Computed values

Formula & Symmetry & Method & Remark & Result \\
\hline
rhombohedral Ag$_2$Cu$_5$ & R$\bar{3}$m & hybrid DFT (HSE06) & - & cell volume V (hexagonal axes) 290.7 Å³; number of formula units Z 3; volume per atom 13.84 Å³ \\
Pd3InAl & P21/m & DFT (r2SCAN) & - & cell volume V 164.1 Å³; number of formula units Z 2 \\
orthorhombic Cu$_2$MnZrSe$_4$ & Fmm2 & hybrid DFT (HSE06) & - & cell volume V 776.0 Å³; number of atoms in the cell 32; volume per atom 24.25 Å³ \\
BeInAlSe3S & P1 & DFT (r2SCAN) & - & cell volume V (Z = 1) 164.1 Å³ \\
monoclinic Mo$_2$Sn$_3$Se$_{10}$ & C2/m & r²SCAN+rVV10 & doubtful: the cells may differ in a second way, such as a distortion that only some of them made, so their differences needn't come from the stated change & cell volume V (Z = 2) 743.0 Å³ \\
monoclinic ordered Hf$_{0.5}$Ti$_{0.5}$O$_2$ & Pc & SevenNet-l3i5 (machine-learned potential) & - & cell volume V 132.4 Å³; number of atoms in the cell 12 \\
orthorhombic PbGeS$_2$ & Pmc2$_1$ & optB86b-vdW & - & cell volume V (Z = 2) 185.8 Å³; volume per atom 23.22 Å³ \\
SrZrO2S & P4/mmm & MACE-MPA-0 (machine-learned potential) & - & cell volume V 90.60 Å³; number of atoms in the cell 5 \\
cubic PdSi & F$\bar{4}$3m & DFT (PBEsol) & - & cell volume V 156.4 Å³; number of formula units Z 4 \\
tetragonal SrZrO$_3$ & I4/mcm & rigid-ion Morse (force field) & - & cell volume V 282.4 Å³; number of atoms in the cell 20 \\
hexagonal BaSn$_5$ & P6/mmm & DFT (r2SCAN) & - & cell volume V 182.3 Å³; number of formula units Z 1 \\
orthorhombic Mo$_2$O$_5$ & Pmmn & r²SCAN+U & - & cell volume V (14 atoms) 192.5 Å³ \\
MgZrCu & P4/nmm & HISS & - & cell volume V 113.9 Å³; number of formula units Z 2 \\
orthorhombic WS$_3$ & Imma & GFN1-xTB (tight binding) & - & cell volume V (Z = 4) 310.3 Å³; volume per atom 19.39 Å³ \\
Ca5Sn2As6 & Pbam & DFT (r2SCAN) & - & cell volume V (Z = 2) 670.8 Å³ \\
trigonal ScC$_3$Bi$_4$ & P3m1 & r²SCAN+rVV10 & - & cell volume V (16 atoms) 386.9 Å³; volume per atom 24.18 Å³ \\
monoclinic H$_5$IO$_6$ & P2$_1$/c & r²SCAN+rVV10 & - & cell volume V 427.7 Å³; number of formula units Z 4 \\
L12 LaPb$_3$ & - & PET-OMAD-S (machine-learned potential) & - & cell volume V (4 atoms) 118.0 Å³ \\
orthorhombic ScY$_2$N$_3$ & Immm & DFT (PBEsol) & - & cell volume V 159.4 Å³; number of formula units Z 2 \\
tetragonal TiInP$_2$ & P4/mmm & DFT (PBEsol) & - & cell volume V 71.99 Å³; number of formula units Z 1; volume per atom 18.00 Å³ \\
Zr8In4Cd3Ga & I4/mmm & DFT (PBEsol) & - & cell volume V (32 atoms) 660.1 Å³; volume per atom 20.63 Å³ \\
orthorhombic BaSmCuS$_3$ & Cmcm & DFT (PBE) & - & cell volume V 579.1 Å³; number of formula units Z 4 \\
La2Pb2S3OCl2 & Pm & hybrid DFT (HSE06) & - & cell volume V (Z = 1) 310.0 Å³ \\
monoclinic LaNiTeO6 & No. 5 & DFT (r2SCAN) & - & cell volume V (Z = 2) 236.5 Å³ \\
tetragonal SrWO$_4$ & - & r²SCAN+U & - & cell volume V 352.1 Å³; number of formula units Z 4; volume per atom 14.67 Å³ \\
tetragonal MoP & I4$_1$md & DFT (PBEsol) & - & cell volume V 113.5 Å³; number of atoms in the cell 8 \\
orthorhombic MgMnRu$_4$Ga$_2$ & Immm & DFT (PBEsol) & - & cell volume V 431.5 Å³; number of atoms in the cell 32 \\
trigonal Zn2Os(CN)6 & No. 162 & DFT (r2SCAN) & - & cell volume V 202.9 Å³; number of formula units Z 1 \\
orthorhombic AlVMoO$_7$ & Pnma & r²SCAN+U & - & cell volume V 561.6 Å³; number of atoms in the cell 40; volume per atom 14.04 Å³ \\
orthorhombic Li$_5$CuN$_2$ & Immm & DFT (r2SCAN) & - & cell volume V (16 atoms) 171.2 Å³; volume per atom 10.70 Å³ \\
Fe2P3S & Pm & DFT (r2SCAN) & - & cell volume V (6 atoms) 78.18 Å³ \\
trigonal RbMgInBr$_6$ & P$\bar{3}$1c & r²SCAN+rVV10 & - & cell volume V 619.9 Å³; number of atoms in the cell 18 \\